Calculated properties

Q: What does r²SCAN give for Ba2TeO5 [C2]?
A: The energy of the nonpolar reference structure relative to the polar phase is 33.5 meV/atom.

Task: estimate the r²SCAN result for IrTaO<sub>4</sub> [I4<sub>1</sub>md].
Answer: energy of the nonpolar reference structure relative to the polar phase 603 meV/atom

Q: What does r²SCAN give for AgPtAsS<sub>2</sub> [Cmc2<sub>1</sub>]?
A: The energy of the nonpolar reference structure relative to the polar phase is 312 meV/atom.